DFT results

Calculations on an In_{Zn} center in Cu2ZnIn2S5 (No. 8) (under the most favorable growth conditions for the defect) with r²SCAN with HSE06 band edges yield a defect formation energy at mid-gap of 0.09 eV.
With r²SCAN with HSE06 band edges, we obtain for a substitutional Dy impurity at the Ge site in Be₂Ge₂As₃P (C2, no. 5) (in the growth that favours it most) a defect formation energy at the valence band maximum (q = +1) of 3.71 eV, a defect formation energy at the valence band maximum (q = 0) of 3.31 eV and a defect formation energy at the valence band maximum (q = -1) of 3.35 eV.
Calculations on Ag3SiS4 (No. 121) with r²SCAN yield an Ag 4d partial density of states at the Fermi level per eV per Ag atom of 0.67, a Si 3p partial density of states at the Fermi level per eV per Si atom of 0.052 and a S 3p partial density of states at the Fermi level per eV per S atom of 1.24.
With r²SCAN, we obtain for the CdBeSe2 (120) surface (No. 33) a specific surface energy of 0.39 J/m².
Calculations on Ca4SiGe (R-3m) with LDA yield a frequency of the lowest Γ-point optical mode (negative values denote imaginary frequencies) of 101.9 cm⁻¹.
With r²SCAN+U, we obtain for Cr3TeO8 (No. 186) a m* of holes parallel to the (001) plane of 2.7 m_0 and a mh* (∥ c) of 16 m_0.
Calculations on BaSnS2 (No. 6) with r²SCAN+rVV10 and r²SCAN (remark: signs depend on the cell's orientation) yield a d11 coefficient of 10.0 pC/N, a d12 coefficient of -5.4 pC/N, a d13 coefficient of -2.2 pC/N, a d15 coefficient of -1.4 pC/N, a d24 coefficient of -10.1 pC/N and a d26 coefficient of 8.5 pC/N.
With r²SCAN + spin-orbit coupling, we obtain for Tl3Mn2SnF9 (No. 164) a magnetocrystalline anisotropy energy per unit volume of -0.046 MJ/m³ and an E_MCA of -0.036 meV per magnetic atom.